Calculated properties

Cd₈LiPd₄ [No. 139] by r2SCAN → first-step magnesium uptake by weight of starting material 1.2 %